Calculated properties

Task: estimate the r2SCAN result for RbNaCdO2 (C2/m).
Answer: unit cell volume 368.2 Å³ and number of atoms in the cell 20

Task: estimate the r²SCAN+rVV10 result for RbVSe₂ (P-1, No. 2).
Answer: unit cell volume 242.3 Å³ and number of atoms in the cell 8

Q: What does r²SCAN+U+rVV10 give for TiW₂O₇ (P1, No. 1)?
A: The unit cell volume is 783.6 Å³, the number of atoms in the cell is 60 and the volume per atom is 13.06 Å³.

Q: What does r²SCAN+D4 give for Sb₂Po₂S (R-3m, No. 166)?
A: The unit cell volume (hexagonal axes, Z = 3) is 470.2 Å³.

Q: What does r2SCAN give for Ba(ClO₃)₂·H₂O (C2/c, No. 15)?
A: The unit cell volume is 659.5 Å³ and the number of atoms in the cell is 48.

Q: What does r2SCAN give for NdPtSb (P6₃mc, No. 186)?
A: The unit cell volume (6 atoms) is 146.5 Å³.

Task: estimate the EAM (force field) result for Ta₃W (Immm, No. 71).
Answer: unit cell volume 139.1 Å³, number of atoms in the cell 8 and volume per atom 17.39 Å³

Q: What does MACE-MPA-0 (machine-learned potential) give for wolframite-type ScTaO₄?
A: The unit cell volume (Z = 2) is 143.7 Å³.

Task: estimate the SevenNet-l3i5+D3(BJ) (machine-learned potential) result for Ba2Lu2O5 (C2/m).
Answer: unit cell volume 320.7 Å³, number of formula units Z 2 and volume per atom 17.81 Å³

Task: estimate the PBE result for NdTeBr (Pmmn, No. 59).
Answer: unit cell volume (Z = 2) 252.5 Å³

Task: estimate the r2SCAN result for HfTiSi4 (Amm2).
Answer: unit cell volume 182.4 Å³ and number of formula units Z 2

Task: estimate the r²SCAN+rVV10 result for ZrSiSe (P4/nmm, No. 129).
Answer: unit cell volume 110.9 Å³ and number of atoms in the cell 6

Task: estimate the r²SCAN+rVV10 result for In₃Ga₂AsBi₄ (R3m, No. 160).
Answer: unit cell volume (hexagonal axes) 998.1 Å³, number of atoms in the cell 30 and volume per atom 33.27 Å³

Task: estimate the r²SCAN+D4 result for Hg(SCN)Cl (Pnma).
Answer: unit cell volume 431.8 Å³ and number of formula units Z 4

Task: estimate the PET-OMAD-S (machine-learned potential) result for Sb2O5 (Fdd2).
Answer: unit cell volume (Z = 8) 813.1 Å³ and volume per atom 14.52 Å³

Q: What does r2SCAN give for PtPdSb₄ (Imma, No. 74)?
A: The unit cell volume is 1147 Å³ and the number of formula units Z is 8.

Q: What does r2SCAN give for MoB4 (Immm)?
A: The unit cell volume is 84.91 Å³, the number of atoms in the cell is 10 and the volume per atom is 8.491 Å³.

Q: What does PBE give for gamma TiAl?
A: The unit cell volume (Z = 1) is 32.48 Å³.

Task: estimate the GFN1-xTB (tight binding) result for Ti₂SnPtS₈ (P2/m, No. 10) (remark: doubtful: it relaxed to a cell whose proportions differ from the given one's by over 8%).
Answer: unit cell volume (12 atoms) 199.1 Å³ and volume per atom 16.60 Å³

Q: What does PBEsol give for SiS₂ (C2, No. 5)?
A: The unit cell volume is 653.6 Å³ and the number of atoms in the cell is 24.

Q: What does r2SCAN give for rock-salt PbSe (Fm-3m)?
A: The unit cell volume is 235.7 Å³ and the number of atoms in the cell is 8.

Task: estimate the r2SCAN result for MoNiIrSi₂ (P2₁/m, No. 11).
Answer: unit cell volume (80 atoms) 1072 Å³

Task: estimate the PET-MAD-S 1.6 (machine-learned potential) result for wurtzite InSb (P6₃mc, No. 186).
Answer: unit cell volume (Z = 2) 139.9 Å³

Q: What does MACE-MPA-0 (machine-learned potential) give for RhCuAl₂ (P4mm, No. 99)?
A: The unit cell volume is 55.84 Å³, the number of formula units Z is 1 and the volume per atom is 13.96 Å³.

Q: What does LDA give for WC-type MoN?
A: The unit cell volume (Z = 1) is 19.34 Å³ and the volume per atom is 9.670 Å³.

Task: estimate the r2SCAN result for rock-salt ZrN.
Answer: unit cell volume 96.45 Å³ and number of formula units Z 4

Q: What does PBEsol give for Ge4SPoTe2 (Fmm2)?
A: The unit cell volume is 818.1 Å³, the number of atoms in the cell is 32 and the volume per atom is 25.56 Å³.

Task: estimate the PET-OMAD-S (machine-learned potential) result for Ga₅P₂As₃ (I-4m2, No. 119).
Answer: unit cell volume 432.5 Å³, number of formula units Z 2 and volume per atom 21.63 Å³

Q: What does SevenNet-0 (machine-learned potential) give for Ni3GeSi (P-6m2)?
A: The unit cell volume (Z = 1) is 62.53 Å³.

Task: estimate the PBEsol result for AlZr₃ (P-6m2, No. 187).
Answer: unit cell volume (4 atoms) 84.65 Å³

Q: What does GAM give for In2Al2SbAs3 (P3m1)?
A: The unit cell volume (8 atoms) is 233.1 Å³ and the volume per atom is 29.14 Å³.

Task: estimate the PBEsol result for V₅SiB₂ T2 phase.
Answer: unit cell volume 349.1 Å³ and number of formula units Z 4